First-principles data

Compound & Space group & Method & Mean interband ε2 from 800 to 2500 nm \\
\hline
Pd9Ag2Sb & P4/mmm & DFT-r2SCAN & 62 \\
LaMgRuIn3 & Pmma & DFT-r2SCAN & 23 \\
IrGa & C2/m & DFT-r2SCAN & 23 \\
LaCoRuSi2 & I-4m2 & DFT-r2SCAN & 23 \\
LaCo2Al2B & P4/mmm & DFT-r2SCAN & 23 \\
Cu6Au5In & Cmmm & DFT-r2SCAN & 18 \\
Sc6SnAs2Te3 & C2/m & DFT-r2SCAN & 10 \\
Au2PtIn & P4/mmm & DFT-r2SCAN & 17 \\